First-principles data

When K2MnCl4F2 (space group C2/m, No. 12) is calculated with r2SCAN+U, the cell volume is 410.9 Å³ and the number of formula units Z is 2. When nickel monoboride (space group Pnma, No. 62) is calculated with DFT (PBE), the cell volume is 129.6 Å³ and the number of atoms in the cell is 16. We ran revPBE+D3(BJ) on Sn3N4 (space group I-43d) and found that its cell volume (28 atoms) is 402.8 Å³ and its volume per atom is 14.39 Å³. We ran MACE-MPA-0 (machine-learned potential) on Ti2VRh9 (space group P-3m1, No. 164) and found that its cell volume (12 atoms) is 170.8 Å³ and its volume per atom is 14.24 Å³.